With r2SCAN, we obtain for CoIr3 (I4/mmm) a mean imaginary part of the interband dielectric function from 800 to 2500 nm of 64.
Calculations on C16H12BClN2 (P2_1) with r²SCAN+rVV10 yield a distance to the convex hull of 208 meV per atom, an atomisation energy per atom of 5.36 eV/atom and a density of 1.50 g/cc.